First-principles data

## tin disulfide [Ibam, #72]
rev-vdW-DF2 results
volume: 29.2 Å³/atom